DFT results

We ran r2SCAN+rVV10 on monolayer BiTeI stacked on monolayer HfNCl and found that its adhesion energy is 11.11 meV Å⁻², its interface spacing is 3.527 Å and its interface dipole (ID) is 0.046 eV.
When YZr₇ (space group No. 71) is calculated with MACE-MPA-0 (machine-learned potential), the minimum optical phonon frequency ω_min at the Γ point (imaginary modes negative) is 50.35 cm-1.
We ran r²SCAN on a neutral Nb vacancy (site 2 of 2) in TaNbC2 (space group P2/m) (24-atom cell, from the pure elements) and found that its defect formation energy is 4.30 eV.
We ran r²SCAN on Ca₈Ga₂Al(100) (space group No. 12) (top layer half a layer of Ca, then Ca and Ga) and found that its vacuum work function is 2.72 eV.
When ZrSnSe3S (space group Pmn21) is calculated with r2SCAN+rVV10, the average Bader volume of Zr is 13.2 Å³, the average Bader volume of Sn is 16.5 Å³, the average Bader volume of Se is 31.6 Å³ and the average Bader volume of S is 29.9 Å³.
We ran r²SCAN on a-Si₀.₅₆Al₀.₃₆Ba₀.₀₈O₁.₅₆₃N₀.₁₁₈ (remark: a learned potential made the glass) and found that its ε_s is 6.107.
We ran r²SCAN on La₂BiSb (space group No. 123) and found that its minimum optical phonon frequency ω_min at the Γ point (imaginary modes negative) is 54.12 cm-1.
When MnNiPtIn (space group F-43m) is calculated with r²SCAN (remark: elastically unstable), the elastic constant C11 is 112 GPa, the elastic constant C12 is 176 GPa and the elastic constant C44 is 77.2 GPa.
When Ca substituting for Mg in MgRhPdZn (space group F-43m) (1 in 8) is calculated with PET-OMAD-S (machine-learned potential), the substitution energy E_sub is 0.75 eV.
We ran r2SCAN+rVV10 on ScSeBr (space group No. 59) and found that its K_0 is 29 GPa.
When Zr₂Co₂Sn (space group No. 127) is calculated with r²SCAN, the ΔH_f is -0.40 eV per atom.
When Sc₃Pd₄Ga₂ (space group No. 12) is calculated with r²SCAN, the EFG V_zz (Ga) is 9.42 ×10²¹ V/m², the EFG asymmetry parameter η at the Ga site is 0.07, the magnitude of the Ga quadrupole coupling constant is 39.0 MHz and the highest Ga NQR frequency is 19.5 MHz.